DFT results

HfMn6Ta3Zr2 [Cmmm] by DFT-r2SCAN -> unit cell volume 359.5 Å³, number of formula units Z 2
Al6RhTi5 [P4/mmm] by DFT-r2SCAN -> cell volume V (Z = 1) 188.0 Å³, volume per atom 15.67 Å³
K2N6TaZr [Fm-3m] by DFT-r2SCAN -> conventional cell volume (Z = 4) 601.2 Å³, volume per atom 15.03 Å³
Cu3NiTe8 [R-3] by DFT-r2SCAN -> volume of the unit cell (hexagonal axes, 36 atoms) 859.7 Å³, volume per atom 23.88 Å³
zinc-blende InP [F-43m] by DFT (LDA) -> unit cell volume 197.1 Å³, number of formula units Z 4, volume per atom 24.64 Å³
K4SnS4 [P-43m] by DFT-PBEsol -> unit cell volume 268.3 Å³, number of formula units Z 1, volume per atom 29.81 Å³
Li2P2Zr [P-3m1] by DFT-r2SCAN -> unit cell volume 85.37 Å³, number of atoms in the cell 5
Ni [Im-3m] by DFT-PBEsol -> cell volume V 20.90 Å³, number of atoms in the cell 2
In4La5 [C2/m] by DFT-r2SCAN -> cell volume (Z = 2) 605.2 Å³
alpha-OTi by DFT-r2SCAN -> volume of the unit cell 214.0 Å³, number of formula units Z 10
AuBi2PdSn6 [C2] by MACE-MPA-0 (machine-learned potential) -> volume of the conventional unit cell 532.0 Å³, number of atoms in the cell 20
O3Te [Pnna] by MACE-MPA-0 (machine-learned potential) -> unit-cell volume (Z = 4) 219.2 Å³, volume per atom 13.70 Å³
Pt2Ga3 [P-3m1] by DFT-PBEsol -> volume of the conventional unit cell 81.37 Å³, number of formula units Z 1
YMg14Mn [Amm2] by DFT-r2SCAN -> cell volume 733.1 Å³, number of formula units Z 2
CoCrTa [P3m1] by MACE-MPA-0 (machine-learned potential) -> unit cell volume 40.90 Å³, number of atoms in the cell 3, volume per atom 13.63 Å³
Ta6CN5 [P-6m2] by DFT-PBEsol -> volume of the conventional unit cell (12 atoms) 128.7 Å³, volume per atom 10.72 Å³
Al6CuPt2Ti3 [Imm2] by PET-OMAD-S (machine-learned potential) -> volume of the unit cell (24 atoms) 355.7 Å³, volume per atom 14.82 Å³
CdGeMgO6Sn [R3] by MACE-MPA-0 (machine-learned potential) -> unit-cell volume (hexagonal axes) 339.7 Å³, number of formula units Z 3, volume per atom 11.32 Å³
Bi2S2Te [R3m] by DFT-r2SCAN -> unit cell volume (hexagonal axes, 15 atoms) 449.1 Å³, volume per atom 29.94 Å³
Au2CRh2Se [P4mm] by rev-vdW-DF2 -> cell volume V 99.34 Å³, number of formula units Z 1
Cu2TlSe2 [I4/mmm] by DFT-r2SCAN -> cell volume 212.9 Å³, number of atoms in the cell 10
BaO4Pu2 [Fd-3m] by r²SCAN+U -> cell volume V (56 atoms) 1086 Å³, volume per atom 19.39 Å³
AlIn2Sb3 [P3m1] by PET-OMAD-S (machine-learned potential) -> cell volume V 195.9 Å³, number of formula units Z 1
VZr [Cmmm] by DFT-PBE (remark: not the ground state) -> volume of the conventional unit cell (Z = 2) 72.91 Å³